Calculated properties

Task: estimate the r2SCAN result for LaCo₄Ga₆ (P6̄m2, No. 187).
Answer: energy above the convex hull 146 meV per atom, cohesive energy 3.84 eV per atom, electronic density of states at the Fermi level N(E_F) 0.61 per eV per atom, unrenormalised electronic heat capacity coefficient 15.8 mJ/(mol K²) and ρ 7.84 g/cm³

Q: What does r²SCAN+rVV10 give for Y₅GaTe₄ (I4/m, No. 87)?
A: The energy above the convex hull is 7 meV per atom, the cohesive energy is 4.94 eV per atom, the electronic density of states at the Fermi level N(E_F) is 0.36 per eV per atom, the unrenormalised electronic heat capacity coefficient is 8.4 mJ/(mol K²), the ρ is 5.97 g/cm³ and the DFT+SOC formation energy is -1.456 eV per atom.

Q: What does r²SCAN+U give for SrNi₃Pd₄O₁₂ (Im3̄, No. 204)?
A: The energy above the convex hull is 96 meV per atom, the electronic density of states at the Fermi level N(E_F) is 0.29 per eV per atom, the unrenormalised electronic heat capacity coefficient is 13.6 mJ/(mol K²) and the ρ is 6.88 g/cm³.

Task: estimate the r2SCAN result for Y₂Pt₅B (Cm, No. 8).
Answer: energy above the convex hull 65 meV per atom, cohesive energy 6.38 eV per atom, electronic density of states at the Fermi level N(E_F) 0.21 per eV per atom, unrenormalised electronic heat capacity coefficient 4.00 mJ/(mol K²), ρ 13.34 g/cm³ and DFT+SOC formation energy -0.988 eV per atom

Task: estimate the r2SCAN result for CoZn3 (I4/mmm).
Answer: energy above the convex hull 39 meV per atom, cohesive energy 2.31 eV per atom, electronic density of states at the Fermi level N(E_F) 0.14 per eV per atom, unrenormalised electronic heat capacity coefficient 1.28 mJ/(mol K²) and ρ 8.37 g/cm³

Task: estimate the r2SCAN result for Cu₃Se₂S (Cmcm, No. 63).
Answer: energy above the convex hull 0.0 meV per atom, cohesive energy 3.52 eV per atom, electronic density of states at the Fermi level N(E_F) 0.32 per eV per atom, unrenormalised electronic heat capacity coefficient 4.50 mJ/(mol K²) and ρ 5.69 g/cm³

Q: What does r2SCAN give for Hf₂Fe₃Pt (P6₃/mmc, No. 194)?
A: The energy above the convex hull is 84 meV per atom, the cohesive energy is 5.85 eV per atom, the electronic density of states at the Fermi level N(E_F) is 0.34 per eV per atom, the unrenormalised electronic heat capacity coefficient is 4.86 mJ/(mol K²), the ρ is 13.11 g/cm³ and the DFT+SOC formation energy is -0.460 eV per atom.

Q: What does r2SCAN give for Y₄SnCBi (Cmcm, No. 63)?
A: The energy above the convex hull is 42 meV per atom, the cohesive energy is 5.07 eV per atom, the electronic density of states at the Fermi level N(E_F) is 0.58 per eV per atom, the unrenormalised electronic heat capacity coefficient is 9.59 mJ/(mol K²), the ρ is 6.25 g/cm³ and the DFT+SOC formation energy is -0.826 eV per atom.

Q: What does r2SCAN give for VMnRuZn (F4̄3m, No. 216)?
A: The energy above the convex hull is 65 meV per atom, the cohesive energy is 4.14 eV per atom, the electronic density of states at the Fermi level N(E_F) is 0.72 per eV per atom, the unrenormalised electronic heat capacity coefficient is 6.80 mJ/(mol K²) and the ρ is 8.47 g/cm³.

Q: What does r2SCAN give for WFe2Ni2 (C2/m)?
A: The energy above the convex hull is 168 meV per atom, the cohesive energy is 5.24 eV per atom, the electronic density of states at the Fermi level N(E_F) is 0.56 per eV per atom, the unrenormalised electronic heat capacity coefficient is 6.55 mJ/(mol K²), the ρ is 11.45 g/cm³ and the DFT+SOC formation energy is 0.090 eV per atom.

Task: estimate the r2SCAN result for CaRhCuGe₂ (I4̄m2, No. 119).
Answer: energy above the convex hull 74 meV per atom, cohesive energy 4.40 eV per atom, electronic density of states at the Fermi level N(E_F) 0.53 per eV per atom, unrenormalised electronic heat capacity coefficient 6.25 mJ/(mol K²) and ρ 6.62 g/cm³

Q: What does r²SCAN+rVV10 give for Co₃PdTe₈ (C2/m, No. 12)?
A: The energy above the convex hull is 16 meV per atom, the cohesive energy is 3.50 eV per atom, the electronic density of states at the Fermi level N(E_F) is 0.39 per eV per atom, the unrenormalised electronic heat capacity coefficient is 11.2 mJ/(mol K²), the ρ is 7.81 g/cm³ and the DFT+SOC formation energy is -0.217 eV per atom.

Task: estimate the r²SCAN+rVV10 result for RuTa₃Se₈ (Imm2, No. 44).
Answer: energy above the convex hull 24 meV per atom, cohesive energy 5.26 eV per atom, electronic density of states at the Fermi level N(E_F) 0.30 per eV per atom, unrenormalised electronic heat capacity coefficient 8.4 mJ/(mol K²), ρ 8.17 g/cm³ and DFT+SOC formation energy -0.815 eV per atom

Task: estimate the r2SCAN result for BaRhCu (P6̄m2, No. 187).
Answer: energy above the convex hull 83 meV per atom, cohesive energy 3.87 eV per atom, electronic density of states at the Fermi level N(E_F) 0.27 per eV per atom, unrenormalised electronic heat capacity coefficient 1.92 mJ/(mol K²) and ρ 7.03 g/cm³

Task: estimate the r2SCAN result for Ni₃VTe₄ (P4̄3m, No. 215).
Answer: energy above the convex hull 57 meV per atom, cohesive energy 3.72 eV per atom, electronic density of states at the Fermi level N(E_F) 0.50 per eV per atom, unrenormalised electronic heat capacity coefficient 9.44 mJ/(mol K²), ρ 6.57 g/cm³ and DFT+SOC formation energy -0.250 eV per atom

Task: estimate the r2SCAN result for Cs₃CaCu₂F₉ (P3̄m1, No. 164).
Answer: energy above the convex hull 63 meV per atom, cohesive energy 4.08 eV per atom, electronic density of states at the Fermi level N(E_F) 0.10 per eV per atom, unrenormalised electronic heat capacity coefficient 3.5 mJ/(mol K²) and ρ 5.17 g/cm³

Q: What does r2SCAN give for Sc₂MgSnN (P4/mmm, No. 123)?
A: The energy above the convex hull is 88 meV per atom, the cohesive energy is 4.67 eV per atom, the electronic density of states at the Fermi level N(E_F) is 0.41 per eV per atom, the unrenormalised electronic heat capacity coefficient is 4.80 mJ/(mol K²), the ρ is 4.78 g/cm³ and the DFT+SOC formation energy is -1.103 eV per atom.

Q: What does r2SCAN give for LaAuIn2 (I4/mmm)?
A: The energy above the convex hull is 59 meV per atom, the cohesive energy is 3.70 eV per atom, the electronic density of states at the Fermi level N(E_F) is 0.48 per eV per atom, the unrenormalised electronic heat capacity coefficient is 4.52 mJ/(mol K²), the ρ is 9.18 g/cm³ and the DFT+SOC formation energy is -0.663 eV per atom.

Task: estimate the r2SCAN result for K₃Pd₂O₄ (Cmcm, No. 63).
Answer: energy above the convex hull 0.0 meV per atom, cohesive energy 3.62 eV per atom, electronic density of states at the Fermi level N(E_F) 0.32 per eV per atom, unrenormalised electronic heat capacity coefficient 6.84 mJ/(mol K²) and ρ 4.12 g/cm³

Q: What does r2SCAN give for U2N2Se (P-3m1)?
A: The energy above the convex hull is 0.0 meV per atom, the cohesive energy is 6.42 eV per atom, the electronic density of states at the Fermi level N(E_F) is 0.78 per eV per atom, the unrenormalised electronic heat capacity coefficient is 9.15 mJ/(mol K²), the ρ is 10.81 g/cm³ and the DFT+SOC formation energy is -1.843 eV per atom.

Q: What does r2SCAN give for DyMn2 (Fd-3m)?
A: The energy above the convex hull is 0.0 meV per atom, the electronic density of states at the Fermi level N(E_F) is 0.68 per eV per atom, the unrenormalised electronic heat capacity coefficient is 4.80 mJ/(mol K²), the ρ is 7.58 g/cm³ and the non-4f contribution to the total magnetic moment is 0.00 μB per formula unit.

Q: What does r2SCAN give for LaCu₂In (Fm3̄m, No. 225)?
A: The energy above the convex hull is 67 meV per atom, the cohesive energy is 3.82 eV per atom, the electronic density of states at the Fermi level N(E_F) is 0.35 per eV per atom, the unrenormalised electronic heat capacity coefficient is 3.32 mJ/(mol K²) and the ρ is 7.86 g/cm³.

Q: What does r2SCAN give for La6Rh2IrN (R3)?
A: The energy above the convex hull is 93 meV per atom, the cohesive energy is 5.41 eV per atom, the electronic density of states at the Fermi level N(E_F) is 0.37 per eV per atom, the unrenormalised electronic heat capacity coefficient is 8.6 mJ/(mol K²), the ρ is 7.44 g/cm³ and the DFT+SOC formation energy is -0.761 eV per atom.

Q: What does r2SCAN give for TiCu3Au4 (Pmma)?
A: The energy above the convex hull is 55 meV per atom, the cohesive energy is 3.92 eV per atom, the electronic density of states at the Fermi level N(E_F) is 0.49 per eV per atom, the unrenormalised electronic heat capacity coefficient is 9.28 mJ/(mol K²), the ρ is 14.14 g/cm³ and the DFT+SOC formation energy is -0.183 eV per atom.